Simulation summary

| Compound | Symmetry | Method | Result |
|---|---|---|---|
| Bi5Sb2O12 | C2/m | DFT (r2SCAN) | unscreened intraband plasma energy 1.69 eV; minimum unscreened ħω_p over polarizations 0.86 eV; lowest volume plasmon energy E_p 1.16 eV; interband absorption edge 0.60 eV; width of the transparency window above the plasmon 0.00 eV; α_s (opaque sample) 81 % |
| Al2Ga6Ag | P-6m2 | DFT (r2SCAN) | unscreened intraband plasma energy 9.90 eV; lowest volume plasmon energy E_p 13.65 eV; quasi-static Q_LSPR (−ε_1/ε_2) at 633 nm 3.4; α_s (opaque sample) 7 %; daylight transmittance of a 10 nm film 9 %; spectral width of the indefinite-permittivity range 0.00 eV |
| RbK2Te3 | Cmcm | r2SCAN+rVV10 | unscreened intraband plasma energy 3.55 eV; minimum unscreened ħω_p over polarizations 0.12 eV; lowest volume plasmon energy E_p 2.75 eV; width of the transparency window above the plasmon 0.00 eV; α_s (opaque sample) 66 % |
| Zn3PdBa4 | Pmm2 | DFT (r2SCAN) | unscreened intraband plasma energy 2.59 eV; minimum unscreened ħω_p over polarizations 1.49 eV; lowest volume plasmon energy E_p 6.90 eV; quasi-static Q_LSPR (−ε_1/ε_2) at 633 nm 0.68; α_s (opaque sample) 41 %; daylight transmittance of a 10 nm film 47 % |
| GaAu5Sr | I-4m2 | DFT (r2SCAN) | unscreened intraband plasma energy 4.63 eV; minimum unscreened ħω_p over polarizations 4.49 eV; quasi-static Q_LSPR (−ε_1/ε_2) at 633 nm 0.37; α_s (opaque sample) 33 %; daylight transmittance of a 10 nm film 26 %; spectral width of the indefinite-permittivity range 0.00 eV |
| Sr2Ag3GaGe4 | P-4m2 | DFT (r2SCAN) | unscreened intraband plasma energy 4.37 eV; minimum unscreened ħω_p over polarizations 2.06 eV; lowest volume plasmon energy E_p 12.96 eV; α_s (opaque sample) 43 %; daylight transmittance of a 10 nm film 26 %; spectral width of the indefinite-permittivity range 0.00 eV |
| Ga2Ir2LaSr | P-3m1 | DFT (r2SCAN) | unscreened intraband plasma energy 4.30 eV; minimum unscreened ħω_p over polarizations 2.98 eV; lowest volume plasmon energy E_p 12.57 eV; quasi-static Q_LSPR (−ε_1/ε_2) at 633 nm 0.14; α_s (opaque sample) 42 %; daylight transmittance of a 10 nm film 27 % |
| Zn7Sc2 | Cmcm | DFT (r2SCAN) | unscreened intraband plasma energy 3.09 eV; minimum unscreened ħω_p over polarizations 2.97 eV; lowest volume plasmon energy E_p 13.10 eV; quasi-static Q_LSPR (−ε_1/ε_2) at 633 nm 0.20; α_s (opaque sample) 37 %; daylight transmittance of a 10 nm film 18 % |
| Pd3MgSc4 | P4/mmm | DFT (r2SCAN) | unscreened intraband plasma energy 4.62 eV; lowest volume plasmon energy E_p 12.04 eV; quasi-static Q_LSPR (−ε_1/ε_2) at 633 nm 0.33; α_s (opaque sample) 42 %; daylight transmittance of a 10 nm film 49 %; spectral width of the indefinite-permittivity range 0.00 eV |
| Ag2Ca4Ge | R-3m | DFT (r2SCAN) | unscreened intraband plasma energy 3.20 eV; minimum unscreened ħω_p over polarizations 3.13 eV; lowest volume plasmon energy E_p 10.73 eV; quasi-static Q_LSPR (−ε_1/ε_2) at 633 nm 0.40; α_s (opaque sample) 40 %; daylight transmittance of a 10 nm film 33 % |
| Sc6MgPt5 | Immm | DFT (r2SCAN) | unscreened intraband plasma energy 3.86 eV; minimum unscreened ħω_p over polarizations 3.08 eV; lowest volume plasmon energy E_p 12.42 eV; quasi-static Q_LSPR (−ε_1/ε_2) at 633 nm 0.58; α_s (opaque sample) 39 %; daylight transmittance of a 10 nm film 49 % |
| Pt6NbLi | P4/mmm | DFT (r2SCAN) | unscreened intraband plasma energy 4.43 eV; minimum unscreened ħω_p over polarizations 3.87 eV; α_s (opaque sample) 37 %; daylight transmittance of a 10 nm film 11 %; spectral width of the indefinite-permittivity range 0.00 eV; interband ε_2 averaged over 800–2500 nm 40 |